DFT results

- WMn<sub>2</sub>Ba<sub>3</sub>O<sub>9</sub> [P-3m1, no. 164]: r2SCAN E above hull 7 meV/atom, cohesive energy per atom 5.80 eV atom⁻¹, density of states at the Fermi level 0.03 per eV per atom, bare Sommerfeld coefficient 0.9 mJ/(mol K²), calculated density 7.19 g/cm3, formation energy E<sub>f</sub> calculated with spin–orbit coupling (SOC) -2.725 eV atom⁻¹